Simulation summary

With r2SCAN+rVV10 shifted to the HSE06 gap, we obtain for K2CaMgAs2 (P-4m2) a calculated absorption onset energy minus bandgap of 0.13 eV, an absorption threshold for vertical transitions at α = 10 μm⁻¹ of 3.02 eV, an α_direct at λ = 589 nm of 1.3 per μm and an ideal PCE at 0.5 μm absorber thickness (direct transitions only) of 19.0 %.
With r2SCAN+rVV10 shifted to the HSE06 gap, we obtain for C16H12BrMnN2O3S (P-1, triclinic) a calculated absorption onset energy minus bandgap of 0.08 eV, an absorption threshold for vertical transitions at α = 10 μm⁻¹ of 2.90 eV, an α_direct at λ = 589 nm of 0.00 per μm and an ideal PCE at 0.5 μm absorber thickness (direct transitions only) of 11.2 %.
Calculations on SrAgScS3 (P21/m) with r2SCAN shifted to the HSE06 gap yield a calculated absorption onset energy minus bandgap of 0.82 eV, an absorption threshold for vertical transitions at α = 10 μm⁻¹ of 3.33 eV, an α_direct at λ = 589 nm of 0.34 per μm and an ideal PCE at 0.5 μm absorber thickness (direct transitions only) of 10.9 %.
Calculations on ordered Sn0.25Ge0.75S (Pm, monoclinic) with r2SCAN+rVV10 shifted to the HSE06 gap yield a calculated absorption onset energy minus bandgap of 0.50 eV, an absorption threshold for vertical transitions at α = 10 μm⁻¹ of 2.42 eV, an α_direct at λ = 589 nm of 2.5 per μm and an ideal PCE at 0.5 μm absorber thickness (direct transitions only) of 17.2 %.
With r2SCAN shifted to the HSE06 gap, we obtain for HfPr2S5 (Pnma, orthorhombic) (remark: 4f levels left out) a calculated absorption onset energy minus bandgap of 0.70 eV, an absorption threshold for vertical transitions at α = 10 μm⁻¹ of 3.22 eV, an α_direct at λ = 589 nm of 0.092 per μm and an ideal PCE at 0.5 μm absorber thickness (direct transitions only) of 10.5 %.
With r2SCAN+rVV10 shifted to the HSE06 gap, we obtain for GaK2Sb2 (Pnma, orthorhombic) a calculated absorption onset energy minus bandgap of 0.06 eV, an absorption threshold for vertical transitions at α = 10 μm⁻¹ of 2.04 eV, an α_direct at λ = 589 nm of 11 per μm and an ideal PCE at 0.5 μm absorber thickness (direct transitions only) of 28.4 %.
With r2SCAN shifted to the HSE06 gap, we obtain for BiGdO4 (C2/c, monoclinic) a calculated absorption onset energy minus bandgap of 0.16 eV, an absorption threshold for vertical transitions at α = 10 μm⁻¹ of 3.07 eV, an α_direct at λ = 589 nm of 0.00 per μm and an ideal PCE at 0.5 μm absorber thickness (direct transitions only) of 14.0 %.
With r2SCAN+rVV10 shifted to the HSE06 gap, we obtain for K2Se6UY2 (C2/m, monoclinic) a calculated absorption onset energy minus bandgap of 0.08 eV, an absorption threshold for vertical transitions at α = 10 μm⁻¹ of 3.87 eV, an α_direct at λ = 589 nm of 0.00 per μm and an ideal PCE at 0.5 μm absorber thickness (direct transitions only) of 4.9 %.